Computed values

## Rb2B2Se7 (C2/c)
DFT (r2SCAN) results
formation energy: -0.62 eV/atom

## I4/mmm Bi2O2Te(101) on F-43m GaP(110)
r2SCAN+rVV10 results
ideal work of separation: 0.507 J m-2
minimum atom–atom distance between film and substrate: 2.63 Å
interface dipole: -1.08 eV

## H₂SeBr₆ (C2/c, no. 15)
r2SCAN+rVV10 shifted to the HSE06 gap results
static refractive index n(0): 2.28
electronic part of the relative permittivity (εel): 5.19
index of refraction at 589 nm: 2.50
birefringence in the long-wavelength limit: 0.203
birefringence Δn at 589 nm: 0.299
Abbe value: 6.5

## Rb₅AgO₂S (P4/mmm, no. 123)
DD-r2SCANH results
theoretical band gap: 3.83 eV